Simulation summary

NpPd2Ge2 (space group I4/mmm) | HISS | mean density of states in a window of roughly ±0.2 eV centred on EF: 0.480 states/eV per atom | spin polarization near the Fermi level: -17.87 % | largest local magnetic moment (spin contribution): 3.848 μB
L10 CdPd | AM05 | mean density of states in a window of roughly ±0.2 eV centred on EF: 0.243 states/eV per atom | average Fermi velocity: 11.14 10⁵ m/s | ħω_p (directional average): 7.054 eV | intraband plasma energy for polarisation parallel to the basal plane: 6.189 eV | c-axis Drude plasma frequency: 8.525 eV | ρ × λ (directional average): 11.59 10⁻¹⁶ Ω m²
VIr3 (space group Pm-3m) | HSE06 | mean density of states in a window of roughly ±0.2 eV centred on EF: 0.345 states/eV per atom | average Fermi velocity: 6.519 10⁵ m/s
ordered Sn0.3Si0.7 (space group I-4m2), (001) biaxial strain, ε = -1% | r2SCAN | mean density of states in a window of roughly ±0.2 eV centred on EF: 0.114 states/eV per atom | strain energy: 2.040 meV/atom | mean in-plane stress σ∥ (positive = tensile): -1.382 GPa
GdNi2P2 (space group I4/mmm), +1.6% uniaxial strain along [100] | r2SCAN | mean density of states in a window of roughly ±0.2 eV centred on EF: 0.313 states/eV per atom | spin polarization near the Fermi level: 1.04 % | largest local magnetic moment (spin contribution): 6.781 μB
Sr2InSn (space group Fm-3m), (110) surface, 11.3 Å film | mBEEF (remark: doubtful) | mean density of states in a window of roughly ±0.2 eV centred on EF: 0.619 states/eV per atom
AlMg2Zn (space group P6_3/mmc) | optB88-vdW | mean density of states in a window of roughly ±0.2 eV centred on EF: 0.375 states/eV per atom
Sc3Te4 (space group C2/m), (001) face, 18.8 Å slab | EV93 | mean density of states in a window of roughly ±0.2 eV centred on EF: 0.524 states/eV per atom
PbSi2Sn3 (space group Imm2), cell parameters taken from Sn3GeSi2 | SG4 | mean density of states in a window of roughly ±0.2 eV centred on EF: 0.058 states/eV per atom
Ag3Ga2Sr (space group C2/m), (100) face, 14.8 Å slab | HSE06 | mean density of states in a window of roughly ±0.2 eV centred on EF: 0.337 states/eV per atom
Ag4Zn5 (space group I4/mmm), (100) face, 16.5 Å slab | HSE06 | mean density of states in a window of roughly ±0.2 eV centred on EF: 0.260 states/eV per atom
BaMg4Ga2Pb (space group P4/mmm) | r2SCAN | mean density of states in a window of roughly ±0.2 eV centred on EF: 0.323 states/eV per atom
IrRh5Ni3 (space group P31m) | r2SCAN (remark: doubtful: two programs disagree under PBEsol) | mean density of states in a window of roughly ±0.2 eV centred on EF: 1.255 states/eV per atom
Ag8Al (space group I4/mmm), +1.5% biaxial strain in the (110) plane | r²SCAN+SOC | mean density of states in a window of roughly ±0.2 eV centred on EF: 0.268 states/eV per atom | strain energy: 2.362 meV/atom | mean in-plane stress σ∥ (positive = tensile): 1.244 GPa
F6MoRb2 (space group P-3m1), cell parameters taken from Cs2MoF6 | r2SCAN (remark: doubtful: the cells may be in different spin or electronic states, so their differences needn't come from the stated change) | mean density of states in a window of roughly ±0.2 eV centred on EF: 0.904 states/eV per atom | spin polarization near the Fermi level: 100 % | largest local magnetic moment (spin contribution): 1.742 μB
zinc-blende copper(II) oxide, ε_[110] = +1.2%, uniaxial | r2SCAN | mean density of states in a window of roughly ±0.2 eV centred on EF: 1.156 states/eV per atom | average Fermi velocity: 2.850 10⁵ m/s | strain energy: 0.213 meV/atom | uniaxial stress (tension positive): 0.553 GPa